Calculated properties

Formula  Space group  Theory  Remark  Total spin moment [μB per formula unit]
In2Au11Ag7  Pmm2, No. 25  r2SCAN  -  0.00
Zr2CrN  P63/mmc  PBEsol  not the ground state  1.95
AlCoFe15Mo3Lu10  R3m, No. 160  r2SCAN  -  7.59
V4Nb4FeBa7O24  C2, No. 5  HSE06  -  0.00
GaYF6  Fm-3m, No. 225  r2SCAN0  -  0.00
Al2Mg2SbSe5  P-3m1, No. 164  r2SCAN+rVV10  -  0.00
CuFeSr2O6  R-3, No. 148  AM05  another spin order may be lower  3.59
In3Sc8Ca3Se8S8  R-3m, No. 166  r2SCAN+rVV10  -  0.00
GdHSe2  Cmc21  r2SCAN+rVV10  -  0.00
NbTe2  P6_3/mmc, No. 194  r2SCAN+rVV10  the magnetic order is undecided  0.89
Al12Ni7Na10O36  C2/m, No. 12  r2SCAN  the magnetic order is undecided  2.00
Lu2O2(SO4)  C2/c  r2SCAN  -  0.00